First-principles data

PBEsol+DMFT run on Ni2Sn3 (P6_3/mmc) finished: electronic heat capacity coefficient γ = 4.560 mJ/(mol K²)
DFT (r2SCAN) run on Hf4SnSiC2 (P-6m2) finished: energy above hull = 87 meV/atom, cohesive energy = 6.91 eV/atom, states at Fermi level = 0.28 per eV per atom, unenhanced Sommerfeld coefficient = 5.28 mJ/(mol K²), density = 11.21 g/cm³, formation energy with spin-orbit coupling = -0.840 eV/atom
PBEsol+DMFT run on PdSnS2 (R-3m), in the PdSnSe2 lattice finished: electronic heat capacity coefficient γ = 9.504 mJ/(mol K²)
DFT (r2SCAN) run on Sc2W2C3 (C2/m) finished: energy above hull = 0.0 meV/atom, cohesive energy = 7.20 eV/atom, states at Fermi level = 0.28 per eV per atom, unenhanced Sommerfeld coefficient = 4.55 mJ/(mol K²), density = 9.05 g/cm³, formation energy with spin-orbit coupling = -0.497 eV/atom
r2SCAN+rVV10 run on Na2EuInSb2 (Pmc2_1) finished: energy above hull = 58 meV/atom, cohesive energy = 2.81 eV/atom, states at Fermi level = 0.40 per eV per atom, unenhanced Sommerfeld coefficient = 5.70 mJ/(mol K²), density = 5.18 g/cm³, formation energy with spin-orbit coupling = -0.666 eV/atom
DFT (r2SCAN) run on Y7Ru2Bi2 (Imm2) finished: energy above hull = 82 meV/atom, cohesive energy = 4.73 eV/atom, states at Fermi level = 0.61 per eV per atom, unenhanced Sommerfeld coefficient = 15.7 mJ/(mol K²), density = 6.81 g/cm³, formation energy with spin-orbit coupling = -0.539 eV/atom